Calculated properties

Calculations on SnGeSSe [R3m] with r2SCAN yield a cell volume (hexagonal axes) of 295.8 Å³ and a number of atoms in the cell of 12.
With r2SCAN+rVV10, we obtain for Zn3Mn2Sb4 [#8] a cell volume (Z = 16) of 3292 Å³ and a volume per atom of 22.86 Å³.
With PBEsol, we obtain for Ni3Nb2 [#12] a cell volume (10 atoms) of 132.1 Å³ and a volume per atom of 13.21 Å³.
With PET-OMAD-S (machine-learned potential), we obtain for Al3TaTi2 [#65] a cell volume of 190.7 Å³, a number of atoms in the cell of 12 and a volume per atom of 15.90 Å³.
With vdW-DF2, we obtain for mullite-type Fe4Bi2O9 a cell volume of 440.4 Å³ and a number of atoms in the cell of 30.
Calculations on HgCuKS2 [#13] with r2SCAN+rVV10 yield a cell volume of 243.1 Å³ and a number of atoms in the cell of 10.
With r2SCAN, we obtain for TiNiAl2 [P4/mmm] a cell volume of 56.00 Å³ and a number of atoms in the cell of 4.
Calculations on SnMoO4(TeO3) [P1] with r2SCAN yield a cell volume (Z = 1) of 178.5 Å³.
Calculations on Ba2Ag2WTe5 [P-1] with r2SCAN yield a cell volume (60 atoms) of 1914 Å³ and a volume per atom of 31.90 Å³.
With r2SCAN, we obtain for Al4Cu3NiY2 [#115] a cell volume (10 atoms) of 168.9 Å³.
With r2SCAN, we obtain for PtB (platinum monoboride) [#141] a cell volume (Z = 8) of 174.5 Å³.
With PBEsol, we obtain for Y2Sr3BaO6 [#5] a cell volume of 384.1 Å³, a number of formula units Z of 2 and a volume per atom of 16.01 Å³.
With PBEsol, we obtain for ordered In0.5Ga0.5CuO2 [#164] a cell volume (8 atoms) of 98.41 Å³.
With PET-OMat-S (machine-learned potential), we obtain for Ga12Mo [#204] a cell volume (Z = 2) of 458.7 Å³ and a volume per atom of 17.64 Å³.
With SevenNet-l3i5 (machine-learned potential), we obtain for CuAgCl6 [#148] (remark: doubtful: it relaxed to a cell whose proportions differ from the given one's by over 8%) a cell volume (hexagonal axes) of 603.7 Å³ and a number of formula units Z of 3.
Calculations on Pb2Zr [#63] with r2SCAN yield a cell volume of 304.9 Å³, a number of atoms in the cell of 12 and a volume per atom of 25.40 Å³.
Calculations on CrNi2Al [Pm-3m] with SevenNet-0 (machine-learned potential) (remark: not the ground state) yield a cell volume of 191.0 Å³, a number of formula units Z of 4 and a volume per atom of 11.94 Å³.
With HSE06, we obtain for SnGaBaH [#156] a cell volume (4 atoms) of 96.64 Å³ and a volume per atom of 24.16 Å³.
Calculations on ZrBr4 (zirconium tetrabromide) [#13] with r2SCAN+D3(BJ) yield a cell volume of 326.1 Å³ and a number of formula units Z of 2.
Calculations on cubic BaF2 [Fm-3m] with PBE yield a cell volume (Z = 4) of 243.7 Å³.
With HSEsol, we obtain for In3AuSr [#107] a cell volume of 254.8 Å³, a number of atoms in the cell of 10 and a volume per atom of 25.48 Å³.
With TM, we obtain for CsAuC2 [P4/mmm] a cell volume (4 atoms) of 114.8 Å³.
With r2SCAN, we obtain for PbSi2Ge2O9 [#40] a cell volume of 720.9 Å³ and a number of formula units Z of 4.
With r2SCAN, we obtain for perovskite-type rubidium niobate [#38] a cell volume (10 atoms) of 137.8 Å³ and a volume per atom of 13.78 Å³.
With PBEsol, we obtain for TaHfBa2O6 [#123] a cell volume (10 atoms) of 138.7 Å³.
Calculations on alpha-PbO [P4/nmm] with LDA yield a cell volume of 75.72 Å³ and a number of atoms in the cell of 4.
With SCAN, we obtain for TiAl (titanium aluminide) [#166] a cell volume (hexagonal axes) of 99.52 Å³ and a number of atoms in the cell of 6.
Calculations on Zn2ZrY [#123] with MS1 yield a cell volume of 81.31 Å³ and a number of atoms in the cell of 4.
Calculations on Pb3SnBa2O6 [#1] with PBEsol yield a cell volume of 251.3 Å³ and a number of atoms in the cell of 12.
Calculations on CsZn2BO3Cl2 [#155] with r2SCAN+rVV10 yield a cell volume (hexagonal axes) of 612.4 Å³, a number of formula units Z of 3 and a volume per atom of 22.68 Å³.
Calculations on Cs2PbSe3 [C2/m] with r2SCAN yield a cell volume (24 atoms) of 1014 Å³.
Calculations on Sn2Ga [#3] with PET-MAD-S 1.6 (machine-learned potential) yield a cell volume of 295.6 Å³, a number of atoms in the cell of 12 and a volume per atom of 24.63 Å³.